Formula	Space group	Method	Remark	Result
monoclinic CuCs2BSe3	No. 15	GGA-PBE	-	unit cell volume 1105 Å³; number of formula units Z 4
trigonal NiGeTeO6	No. 163	r2SCAN+U	-	unit cell volume (Z = 2) 190.6 Å³
tetragonal VO5S	No. 85	GGA-PBE	-	unit cell volume (Z = 2) 197.7 Å³
LiSrIn2	P4/mmm	r2SCAN+rVV10	-	unit cell volume (4 atoms) 109.1 Å³; volume per atom 27.27 Å³
cubic Cs3SO4Cl	No. 215	GGA-PBEsol	-	unit cell volume (9 atoms) 246.5 Å³
CeCoIn5	P4/mmm	LDA	-	unit cell volume 149.0 Å³; number of atoms in the cell 7
cubic PbMgLi2	No. 225	revPBE	-	unit cell volume 333.5 Å³; number of atoms in the cell 16
Ti2CuAl	P4/mmm	r²SCAN	doubtful	unit cell volume 60.79 Å³; number of formula units Z 1
monoclinic In2ScYN4	No. 8	GGA-PBEsol	-	unit cell volume 202.2 Å³; number of formula units Z 2
cubic BiNa3S4	No. 217	GGA-PBEsol	-	unit cell volume 365.8 Å³; number of formula units Z 2
orthorhombic Fe2USiC	No. 63	r²SCAN	-	unit cell volume 272.4 Å³; number of atoms in the cell 20; volume per atom 13.62 Å³
monoclinic V4SrO8	No. 12	r2SCAN+U	-	unit cell volume 354.1 Å³; number of formula units Z 2
orthorhombic BiPbTlF6	No. 44	r²SCAN	-	unit cell volume 315.9 Å³; number of formula units Z 2
orthorhombic Na4KCl5	No. 71	LDA	-	unit cell volume 440.8 Å³; number of formula units Z 2
monoclinic Ni2Cu2O5	No. 15	r2SCAN+U	-	unit cell volume (36 atoms) 373.3 Å³
orthorhombic LiSbN2	No. 26	r2SCAN+rVV10	-	unit cell volume 102.4 Å³; number of atoms in the cell 8
trigonal HgCd2MgTe4	No. 156	GGA-PBEsol	-	unit cell volume (8 atoms) 273.1 Å³
cubic RhAsSe	No. 198	r²SCAN	-	unit cell volume (Z = 4) 212.6 Å³
trigonal AlIn2Sb3	No. 156	SG4	-	unit cell volume (Z = 2) 391.1 Å³
monoclinic FeCuRbF7	No. 7	r2SCAN+U	-	unit cell volume 277.2 Å³; number of formula units Z 2
Co4Fe8V3O18(PO4)3	C2	r2SCAN+U	-	unit cell volume 1116 Å³; number of atoms in the cell 96
A15 AlNb3	No. 223	r²SCAN	-	unit cell volume (Z = 2) 139.3 Å³; volume per atom 17.42 Å³
rhombohedral Zn7Ti6	No. 166	GGA-PBEsol	-	unit cell volume (hexagonal axes, 39 atoms) 575.7 Å³
rhombohedral Al3Co3Ti2	No. 160	GGA-PBEsol	-	unit cell volume (hexagonal axes) 332.4 Å³; number of atoms in the cell 24; volume per atom 13.85 Å³
orthorhombic AgNaO2	No. 47	GGA-PBEsol	-	unit cell volume 51.95 Å³; number of formula units Z 1
tetragonal Ga4CuNi5	No. 123	r²SCAN	-	unit cell volume 117.1 Å³; number of formula units Z 1
cubic AlCr6P	No. 200	MS1	-	unit cell volume (Z = 1) 89.68 Å³; volume per atom 11.21 Å³
triclinic FeCuBr2I2	No. 1	GGA-PBEsol	-	unit cell volume 187.8 Å³; number of formula units Z 1; volume per atom 31.30 Å³
triclinic SbS3	No. 2	r2SCAN+D3(BJ)	-	unit cell volume 217.2 Å³; number of formula units Z 2; volume per atom 27.15 Å³
tetragonal Rh4Mg	No. 87	r²SCAN	-	unit cell volume 141.2 Å³; number of formula units Z 2; volume per atom 14.12 Å³
calomel (HgCl)	-	LDA	-	unit cell volume (8 atoms) 199.4 Å³
hexagonal ZnPtBa	No. 187	LDA	-	unit cell volume 72.93 Å³; number of atoms in the cell 3